r2SCAN+rVV10 predicts that Pm-3m NbIr3(100) on Fm-3m Ag(100) has an interface separation energy of 3.27 J/m^2, a closest atomic contact across the interface of 2.72 Å and a work function difference (film minus the substrate) of 0.747 eV.

r2SCAN meta-GGA gives YIr₃B₂ (space group P6/mmm) a V_zz(Y) of 7.47 ×10²¹ V/m², a (V_xx − V_yy)/V_zz at the Y site of 0.00 and a (V_xx − V_yy)/V_zz at the B site of 0.00.

r2SCAN meta-GGA predicts that Ba₃WN₄ (space group Pmn2₁) has a calculated E_g of 1.89 eV.

r2SCAN meta-GGA predicts that rubidium dimolybdate (space group Ama2) has a closest Mo–O contact distance of 1.72 Å and a closest Rb–O contact distance of 2.84 Å.